DFT results

crystal, space group, functional, result
Ca-Ir-Ga compound CaIrGa4, "Cmcm, No. 63", r²SCAN, interband ε_2 at 3 eV 14; interband ε_2 at 5 eV 6.3
strontium calcium gallium nitride SrCaGa2N2, "P4mm, No. 99", r²SCAN, interband ε_2 at 0.5 eV 0.07; interband ε_2 at 0.75 eV 3.4; interband ε_2 at 1 eV 17; interband ε_2 at 1.25 eV 13; interband ε_2 at 1.5 eV 6.3; interband ε_2 at 2 eV 5.7
antiperovskite Mn3IrN, Pm-3m, r²SCAN, interband ε_2 at 3 eV 17; interband ε_2 at 5 eV 7.8
ZrIn2Al, P4/mmm, r²SCAN, interband ε_2 at 3 eV 15; interband ε_2 at 5 eV 13